DFT-PBEsol run on AlCu (space group R3̄m) finished: unit cell volume (hexagonal axes, Z = 3) = 79.94 Å³, volume per atom = 13.32 Å³
DFT-r2SCAN run on LaPd2Cu3 (space group Cmmm) finished: unit cell volume = 198.2 Å³, number of atoms in the cell = 12